DFT results

Ca3NiMnO6 [R-3c], -3.6% biaxial strain in the (11-20) plane by PBEsol+DMFT (remark: not the ground state) → largest screened d-shell local moment in the paramagnetic phase 2.906 μ_B, max. instantaneous d moment 3.104 μ_B
tetragonal MoCu2 [#139] by PBEsol+DMFT → largest screened d-shell local moment in the paramagnetic phase 0.126 μ_B, max. instantaneous d moment 1.770 μ_B, m*/m_band 1.092
B19 TiAu, +1.5% biaxial strain in the (001) plane by PBEsol+DMFT → largest screened d-shell local moment in the paramagnetic phase 0.610 μ_B, max. instantaneous d moment 1.752 μ_B, m*/m_band 1.650
PdPtSi [P4/nmm] by PBEsol+DMFT → largest screened d-shell local moment in the paramagnetic phase 0.018 μ_B, max. instantaneous d moment 0.729 μ_B, m*/m_band 1.012
orthorhombic TaV2Si6 [#21] by PBEsol+DMFT → largest screened d-shell local moment in the paramagnetic phase 0.212 μ_B, max. instantaneous d moment 1.840 μ_B, m*/m_band 1.166
monoclinic MnBiSe2I [#12], silicon replacing bismuth, 16.7% Si by PBEsol+DMFT (remark: not the ground state) → largest screened d-shell local moment in the paramagnetic phase 4.841 μ_B, max. instantaneous d moment 4.858 μ_B
monoclinic CuAl2Ru2 [#13], 2 + 2 superlattice by PBEsol+DMFT → largest screened d-shell local moment in the paramagnetic phase 0.156 μ_B, max. instantaneous d moment 1.501 μ_B, m*/m_band 1.203
orthorhombic TiWAl [#63] by PBEsol+DMFT → largest screened d-shell local moment in the paramagnetic phase 0.080 μ_B, max. instantaneous d moment 1.580 μ_B, m*/m_band 1.051
cubic Ta5Nb3 [#229] by PBEsol+DMFT → largest screened d-shell local moment in the paramagnetic phase 0.129 μ_B, max. instantaneous d moment 1.735 μ_B, m*/m_band 1.045
monoclinic FeCo4Si [#12] by PBEsol+DMFT → largest screened d-shell local moment in the paramagnetic phase 2.280 μ_B, max. instantaneous d moment 2.588 μ_B
RuIrCuAl [P4mm], (110) surface, 4.0 Å film by PBEsol+DMFT → largest screened d-shell local moment in the paramagnetic phase 0.281 μ_B, max. instantaneous d moment 1.546 μ_B, m*/m_band 1.140
A15 Nb3Pt by PBEsol+DMFT → largest screened d-shell local moment in the paramagnetic phase 0.160 μ_B, max. instantaneous d moment 1.737 μ_B, m*/m_band 1.125
MoAu5 [P2/m] by PBEsol+DMFT → largest screened d-shell local moment in the paramagnetic phase 2.055 μ_B, max. instantaneous d moment 2.672 μ_B
tetragonal Cr2N [#136] by PBEsol+DMFT → largest screened d-shell local moment in the paramagnetic phase 0.610 μ_B, max. instantaneous d moment 2.098 μ_B, m*/m_band 1.705
trigonal MnCo3Al2 [#164], +3% uniaxial strain along [0001] by PBEsol+DMFT → largest screened d-shell local moment in the paramagnetic phase 3.247 μ_B, max. instantaneous d moment 3.466 μ_B
tetragonal BaLaTi2O5 [#123] by PBEsol+DMFT → largest screened d-shell local moment in the paramagnetic phase 0.185 μ_B, max. instantaneous d moment 1.335 μ_B